r2SCAN+D4 run on AuLiO₄Sr₂ [P4/mmm, #123] finished: volume of the conventional unit cell (Z = 1) = 110.3 Å³
r2SCAN run on B₅Fe₃La₂ [C2, #5] finished: volume of the conventional unit cell (Z = 2) = 260.8 Å³
vdW-DF run on AuGaGe₂Sc₂ [Pmm2, #25] finished: volume of the conventional unit cell (6 atoms) = 117.6 Å³
r2SCAN run on Ba₂GaO₂Pt [P4/nmm, #129] finished: volume of the conventional unit cell (12 atoms) = 240.8 Å³, volume per atom = 20.07 Å³
PBEsol run on Cl₂F₂PdRb₂ [Pmm2, #25] finished: volume of the conventional unit cell (Z = 1) = 176.8 Å³
HSE06+D3(BJ) run on HfPtS₃Te [P3m1, #156] finished: volume of the conventional unit cell (Z = 1) = 128.2 Å³
PBEsol run on In₃N₇Sc₄ [I4/mmm, #139] finished: volume of the conventional unit cell (28 atoms) = 330.7 Å³
PBEsol run on AgBaBiS₃ [P2₁/m, #11] finished: volume of the conventional unit cell (Z = 2) = 304.6 Å³, volume per atom = 25.38 Å³
HSE06+D3 run on AlAs₂Cs₂Li [Ibam, #72] finished: volume of the conventional unit cell = 641.0 Å³, number of formula units Z = 4
HSE06 run on Fe₃Pd₈ [C2/m, #12] finished: volume of the conventional unit cell = 319.8 Å³, number of formula units Z = 2
AM05 run on Al₄Ni [R3̄m, #166] finished: volume of the conventional unit cell (hexagonal axes) = 218.0 Å³, number of atoms in the cell = 15
r2SCAN run on CoK₂Pt₂S₄ [C2/m, #12] finished: volume of the conventional unit cell (Z = 2) = 418.7 Å³
r2SCAN run on Ga₂N₅Sc₂Y [I4/mmm, #139] finished: volume of the conventional unit cell (Z = 2) = 231.6 Å³, volume per atom = 11.58 Å³
r2SCAN+rVV10 run on cubic CsCdCl3 [Pm-3m] finished: volume of the conventional unit cell = 142.9 Å³, number of atoms in the cell = 5, volume per atom = 28.58 Å³
r2SCAN run on AlInMg₂S₄ [I4̄2m, #121] finished: volume of the conventional unit cell = 372.5 Å³, number of formula units Z = 2
PET-OMat-S (machine-learned potential) run on AgCu₈ [P3̄1m, #162] finished: volume of the conventional unit cell (Z = 1) = 112.5 Å³, volume per atom = 12.50 Å³